{"compound": "Fe4CoIr7", "space_group": "Cmmm, orthorhombic", "method": "HSE06", "remark": "not the ground state", "net magnetic moment [μB per formula unit]": 16.65}
{"compound": "Ba4PbTi3O12", "space_group": "Pm, monoclinic", "method": "PBEsol", "magnetic moment per formula unit [μB]": 0.00}
{"compound": "LaY3Sc4O12", "space_group": "Pm, monoclinic", "method": "r²SCAN", "magnetic moment [μB per formula unit]": 0.00}
{"compound": "Cu2InSe3", "space_group": "Cc", "method": "HSE06+D3", "magnetic moment [μB/formula unit]": 0.00}
{"compound": "orthorhombic Na2Fe(PO4)F", "method": "r²SCAN+U", "total magnetic moment [μB per formula unit]": 4.00}
{"compound": "BaMn2P2O", "space_group": "P4/mmm", "method": "PBEsol", "net moment [μB/formula unit]": 0.00}
{"compound": "antimony triiodide (SbI3)", "space_group": "Pnma, orthorhombic", "method": "r²SCAN+rVV10", "total spin moment [μB/formula unit]": 0.00}
{"compound": "RuBiFe2O6", "space_group": "R3, rhombohedral", "method": "HSE06", "remark": "doubtful; another spin order may be lower", "total magnetic moment per formula unit [Bohr magnetons]": 1.0}
{"compound": "CdInSbTe", "space_group": "R3m", "method": "r²SCAN", "magnetic moment per formula unit [μB]": 0.00}
{"compound": "Be3Mn", "space_group": "Pm-3m", "method": "r²SCAN", "magnetic moment per formula unit [μB]": 1.38}
{"compound": "iron(III) oxide (Fe2O3)", "space_group": "C2, monoclinic", "method": "r²SCAN+U", "magnetic moment [μB per formula unit]": 1.2}
{"compound": "Fe3Ge", "space_group": "Pm-3n, cubic", "method": "r²SCAN", "total magnetic moment per formula unit [Bohr magnetons]": 8.0}
{"compound": "CdSbS2Cl", "space_group": "Pnma, orthorhombic", "method": "r²SCAN", "total spin moment per formula unit [μB]": 0.00}
{"compound": "K6Fe2O5", "space_group": "Cm, monoclinic", "method": "r²SCAN+U", "total magnetic moment per formula unit [μB]": 0.00}
{"compound": "MoCr10C3", "space_group": "Fm-3m, cubic", "method": "r²SCAN", "total magnetic moment [μB/formula unit]": 0.00}
{"compound": "Pb15NiS32", "space_group": "C2", "method": "HSE06", "total spin moment per formula unit [μB]": 0.00}
{"compound": "Be32TeSe31", "space_group": "P-43m, cubic", "method": "r²SCAN", "magnetic moment [μB per formula unit]": 0.00}
{"compound": "double perovskite Ba2MnReO6", "method": "r²SCAN+U", "total spin moment [μB/formula unit]": 4.0}
{"compound": "CaPbV2O8", "space_group": "Cc", "method": "r²SCAN+U", "net magnetic moment [μB per formula unit]": 0.00}
{"compound": "PbBi2MgTi2O9", "space_group": "P3c1, trigonal", "method": "HSEsol", "total magnetic moment per formula unit [μB]": 0.00}
{"compound": "InGeO", "space_group": "P2/m, monoclinic", "method": "r²SCAN", "total magnetic moment per formula unit [μB]": 0.00}
{"compound": "uranium monoxide (UO)", "space_group": "Fm-3m, cubic", "method": "r²SCANh", "net magnetic moment [μB/formula unit]": 2.2}
{"compound": "Bi3FeO", "space_group": "Pm-3m, cubic", "method": "PBEsol", "remark": "not the ground state; doubtful", "net moment [μB/formula unit]": 2.57}
{"compound": "Zr12Sn3TcO32", "space_group": "Fmm2, orthorhombic", "method": "r²SCAN", "remark": "the magnetic order is undecided", "magnetic moment [μB/formula unit]": 3.00}